{"formula": "TlGd2", "sg": "P63/mmc, no. 194", "xc": "r²SCAN", "lowest antisite pair formation energy [eV]": 1.58}
{"formula": "Tm2BaS4", "sg": "Pnma, no. 62", "xc": "r²SCAN", "lowest antisite pair formation energy [eV]": 2.62}
{"formula": "Mg4Po3Se", "sg": "I-42m, no. 121", "case": "elements: metals", "xc": "r²SCAN", "lowest antisite pair formation energy [eV]": 4.54}